Computed values

## Ni3Si(111) [Pm-3m]/YSi(010) [Cmcm]
r2SCAN+rVV10 results
work of separation (WoS): 2.83 J/m²
shortest film–substrate distance: 2.33 Å
Φ(Ni3Si) − Φ(YSi): 2.55 eV

## Mn2Co2RhIrAl2 (P-4m2)
r²SCAN results
D(EF): 0.46 per eV per atom

## Li2RhCl6 (P2_1/c)
r²SCAN results
electron effective mass me* along the b direction: 13 m_e
conduction-band effective mass 24° off the bc-plane normal: 18 m_e

## Sc2H2BrCl3 (P3m1)
HSE results
calculated energy gap: 3.93 eV

## Cd2BeS2Te (I-4m2)
GGA-PBEsol results
lowest optical-branch frequency at the BZ center (negative for an imaginary mode): 33.20 cm⁻¹

## CaHfSiGeO7 (P1)
DD-PBE0 results
calculated smallest direct gap: 7.604 eV

## La2AuZn4Ge3 (P-4m2)
r²SCAN results
volume: 19.8 Å³ per atom

## CdGa4P4Se (R3m), +1% uniaxial strain along [0001]
GGA-PBEsol results
lowest optical-branch frequency at the BZ center (negative for an imaginary mode): 36.19 cm⁻¹

## Np(SeO3)2 (P21/c)
r²SCAN results
B0: 48 GPa

## MgSn2O3 (P4mm)
r2SCAN+D3(BJ) results
calculated smallest direct gap: 1.839 eV

## CaPdAu4 (F-43m)
r²SCAN results
L*: 80
redness (a*): 9
b* coordinate in CIELAB colour space: 0.00
metric chroma C*ab: 9

## K3MnH5 (I4/mcm)
r²SCAN results
avg. on-site spring constant k of K: 27 N/m
avg. on-site spring constant k of Mn: 160 N/m
avg. on-site spring constant k of H: 42 N/m

## La3TiSb5 (P63/mcm)
r²SCAN results
remark: doubtful: it includes the strain energy of another functional's geometry
E_form: -1.15 eV per atom

## Sc5Ti3N8 (R-3m)
r2SCAN+DMFT at 600 K with no U on the anions, paramagnetic results
lowest plasmon energy ħω_p from DMFT (highest-conductivity or averaged polarization): 1.84 eV

## KAs4O6Cl (P6/mmm), holes
HSE06 with spin–orbit coupling results
Seebeck coefficient S at T = 300 K and doping concentration 1e+18 cm⁻³: 690 μV K⁻¹
Seebeck coefficient S at T = 300 K and doping concentration 1e+19 cm⁻³: 492 μV K⁻¹
Seebeck coefficient S at T = 300 K and doping concentration 1e+20 cm⁻³: 295 μV K⁻¹
Seebeck coefficient S at T = 300 K and doping concentration 1e+21 cm⁻³: 112 μV K⁻¹

## Ba2Gd(BO3)2Cl (P2_1/m), Gd-155 Mossbauer data
r²SCAN results
isomer shift δ at the Gd site referred to a source embedded in SmPd3: 0.53 mm/s
signed quadrupole coupling constant (QCC) of Gd: -1.26 mm/s
principal EFG component Vzz at the Gd site: -2.86 ×10²¹ V/m²
Gd quadrupolar asymmetry parameter ηQ: 0.01

## Sr2ZrTiO6 (C2/m)
LDA+U results
calculated smallest direct gap: 2.865 eV

## tungstenite (tungsten(IV) sulfide) (P6_3/mmc)
r2SCAN+rVV10 results
conduction-band effective mass parallel to the ab plane: 0.58 m_e
me*[001]: 0.52 m_e

## Mo2SiP (P21/c), 2 + 2 superlattice
PET-OMAD-S (machine-learned potential) results
GH: 107.1 GPa
E_Hill: 273.0 GPa
polycrystalline Poisson's ratio ν (Hill average): 0.274
aggregate compressional wave velocity VP: 6.903 km s⁻¹
polycrystalline transverse sound velocity: 3.849 km s⁻¹
Debye temperature (elastic): 524.3 K

## HfOSe (P2_13)
a fit to the RPA's screening (on r2SCAN's bands) results
inverse screening length μ: 1.39 Å⁻¹

## C18H8B2N4O4 (P-1)
r2SCAN+rVV10 results
E_form: -0.10 eV per atom

## GdCd4O(BO3)3 (Cm)
r²SCAN results
upper limit of the energy barrier to polarisation reversal: 326 meV atom⁻¹
intrinsic coercive field Ec (upper bound): 206 MV/cm
total-energy difference E(nonpolar reference) − E(polar): 326 meV atom⁻¹

## SrIr2In2 (I4/mmm)
r²SCAN results
temperature coefficient of resistance (TCR) at 300 K: 0.34 % per K
ρ(77 K): 3.6 micro-ohm cm
ρ_wire (8 nm, 300 K, best of three axes): 31 micro-ohm cm
current-weighted electron mean free path at 300 K: 11 nm
Drude scattering time τ at 300 K: 14 fs
electron thermal conductivity ke at 300 K (WF law): 42 W/mK

## SrCaGa4 (F-43m)
mBEEF results
remark: doubtful
electronic density of states near the Fermi level (within about 0.4 eV): 0.527 states/eV per atom